{"formula": "La₃PdPt₂Sn₃", "sg": "P6̄2m", "xc": "r2SCAN", "unit cell volume [Å³]": 215.8, "number of atoms in the cell": 9}
{"formula": "La₃ScO₆", "sg": "R3̄", "xc": "r2SCAN", "unit cell volume (hexagonal axes, 60 atoms) [Å³]": 991.2}
{"formula": "ordered GaP₀.₈Sb₀.₂", "sg": "Cm", "xc": "HSEsol", "unit cell volume (20 atoms) [Å³]": 426.6}
{"formula": "Mn₂Fe₂Rh₅Hg₃", "sg": "Pmm2", "xc": "r2SCAN", "unit cell volume (Z = 1) [Å³]": 193.4, "volume per atom [Å³]": 16.12}
{"formula": "RbNdZnO₃", "sg": "C2/m", "xc": "r2SCAN", "unit cell volume (Z = 4) [Å³]": 433.0}
{"formula": "BaRh2O4", "sg": "Pmmn", "xc": "r2SCAN", "unit cell volume [Å³]": 401.8, "number of atoms in the cell": 28}
{"formula": "LiGdO₂", "sg": "Cmc2₁", "xc": "r2SCAN", "unit cell volume (Z = 4) [Å³]": 180.6}
{"formula": "europium(III) tungstate (Eu₂W₃O₁₂)", "sg": "C2/c", "xc": "r2SCAN+D3", "unit cell volume [Å³]": 937.0, "number of atoms in the cell": 68, "volume per atom [Å³]": 13.78}
{"formula": "Sr₂SbO₂(PO₄)", "sg": "Cmc2₁", "xc": "r2SCAN", "unit cell volume [Å³]": 641.6, "number of formula units Z": 4}
{"formula": "CoNiBr4", "sg": "P2/m", "xc": "rev-vdW-DF2", "unit cell volume (6 atoms) [Å³]": 139.1}
{"formula": "ordered Rb₀.₅K₀.₅CaP", "sg": "P4mm", "xc": "HSE06", "unit cell volume (6 atoms) [Å³]": 193.8}
{"formula": "Ca₁₂Ni₃Ga₄", "sg": "R3", "xc": "r2SCAN", "unit cell volume (hexagonal axes) [Å³]": 1617, "number of atoms in the cell": 57}
{"formula": "La₂ZrO₂", "sg": "I4/mmm", "xc": "HISS+SOC", "unit cell volume [Å³]": 263.3, "number of atoms in the cell": 10}
{"formula": "Cs₂RbAsO₄", "sg": "Imm2", "xc": "r2SCAN", "unit cell volume [Å³]": 372.6, "number of formula units Z": 2}
{"formula": "RhNpO₄", "sg": "I4₁md", "xc": "r2SCAN+U", "unit cell volume [Å³]": 307.0, "number of formula units Z": 4}
{"formula": "ordered Hf₀.₂₅Zr₀.₇₅CoNiZn", "sg": "P4̄3m", "xc": "PBEsol", "unit cell volume (16 atoms) [Å³]": 213.7}